Simulation summary

Calculations on TbMn6GaGe5 (P-6m2, hexagonal) with r²SCAN (remark: 4f moments left out) yield a largest site-resolved magnetic moment of 3.26 μB, a saturation magnetisation μ_0M_s of 0.00 T, a magnitude of the spin polarization at the Fermi level of 0.0 % and a magnetic energy difference ΔE = E_other − EFM (lowest-energy other order) of -5 meV per magnetic atom.